First-principles data

Rb5I3BrCl (I4mm)
functional: r2SCAN+rVV10
volume of the conventional unit cell: 892.4 Å³
number of formula units Z: 2
volume per atom: 44.62 Å³

YAP (yttrium orthoaluminate)
functional: MACE-MPA-0 (machine-learned potential)
volume of the conventional unit cell (Z = 4): 209.6 Å³
volume per atom: 10.48 Å³

D022 TaGa3
functional: DFT-PBEsol
volume of the conventional unit cell (8 atoms): 123.1 Å³
volume per atom: 15.39 Å³

ordered Ta0.25Nb0.75N (No. 5)
functional: DFT-PBEsol
volume of the conventional unit cell: 170.4 Å³
number of atoms in the cell: 16
volume per atom: 10.65 Å³